Formula	Symmetry	Functional	Remark	Net moment per formula unit [μB]
NdCuSb<sub>2</sub>	P4/nmm	r2SCAN+rVV10	4f moments left out	0.00
HfSnS3	P21/c	r²SCAN	-	0.00
orthorhombic CaTiO<sub>3</sub>	-	r2SCANh	-	0.00
PbFeGaO4	C2	r2SCAN+U	-	0.00
MoOCl<sub>2</sub>	C2/m	PBE+D3	-	0.00
Mn4O(CN2)3	C2	r²SCAN	-	0.00
MnSnSe<sub>4</sub>	P-1	LDA+SOC	another spin order may be lower	2.81
Mg<sub>3</sub>GeTe	P3m1	r2SCAN+rVV10	-	0.00
Li<sub>7</sub>Ag<sub>3</sub>Ga<sub>2</sub>Sn<sub>4</sub>	P-43m	r2SCAN+rVV10	-	0.00
NaInS<sub>2</sub>	R-3m	HSE06	-	0.00
KNa3Al4Se6	C2/m	r2SCAN+rVV10	-	0.00
Ni<sub>2</sub>Mn<sub>3</sub>O<sub>8</sub>	R-3m	r2SCAN+U	-	9.00
Tl<sub>3</sub>LaCu<sub>2</sub>Te<sub>4</sub>	C2/m	r2SCAN+rVV10	-	0.00
Cr<sub>3</sub>O<sub>2</sub>F<sub>4</sub>	P4<sub>1</sub>2<sub>1</sub>2	r2SCAN+rVV10	-	10.00
LiSrNbO<sub>4</sub>	I-4	r²SCAN	-	0.00
BaPb2MnSe4	Cmcm	r2SCAN+rVV10	-	0.00
Sc<sub>4</sub>As<sub>3</sub>	Pnma	r2SCAN+rVV10	the magnetic order is undecided	1.35
GeS	P2<sub>1</sub>3	r2SCAN+rVV10	-	0.00
Bi<sub>2</sub>O<sub>2</sub>(TeO<sub>3</sub>)	Cmc2<sub>1</sub>	r2SCAN+rVV10	-	0.00
Sc<sub>4</sub>CoZn<sub>3</sub>	P4/mmm	revTPSS	the magnetic order is undecided	0.41
SrLaScSiO<sub>6</sub>	R3	r²SCAN	-	0.00
Sr<sub>10</sub>Fe<sub>10</sub>O<sub>27</sub>	Pmm2	r²SCAN	the magnetic order is undecided	0.00
hexagonal Gd2O3	P-3m1	HSE06	other calculations of this phase find no net moment	14.0
LiLuMo<sub>2</sub>O<sub>8</sub>	P2	r2SCANh	-	0.00
NbCr2O6	Aea2	PBE+U	another spin order may be lower	5.01
RbHg<sub>2</sub>F<sub>6</sub>	P4/m	r2SCANh	-	0.00
Hg<sub>4</sub>I<sub>7</sub>Br	Pmm2	r2SCAN+D3	-	0.00
Sn<sub>2</sub>SiO<sub>4</sub>	P2/c	r2SCAN+rVV10	-	0.00
CoNi<sub>3</sub>	P-6m2	N12	-	3.32
CuZn<sub>4</sub>AlS<sub>6</sub>	P2<sub>1</sub>	HSE06	-	0.00
Ca<sub>3</sub>Cu<sub>3</sub>ZnGa	Cmc2<sub>1</sub>	r²SCAN	-	0.00
K2NiF4-type Rb2MgF4	I4/mmm	r²SCAN	-	0.00